{"compound": "Al3 Ni5", "space_group": "Cmmm", "method": "r2SCAN", "modulus of rigidity (G) [GPa]": 85.8, "Young's modulus (Y) [GPa]": 223, "Poisson's ratio σ": 0.30, "calculated density [g/cm^3]": 6.85, "bulk modulus (K) [GPa]": 188, "elastic anisotropy index Aᵁ": 1.4, "experiment": "Young's modulus 196 GPa, density 6.7 g/cm³"}
{"compound": "La2 Pt1 Sn2", "space_group": "C2/m", "system": "(010) surface, slab thickness = 9.3 Å", "method": "PET-OMAD-S (machine-learned potential)", "E_surf [J m-2]": 1.0}